Computed values

tetragonal Sc3MgPd12 [P4/mmm, No. 123] by r²SCAN -> mean interband ε″ (800–2500 nm) 17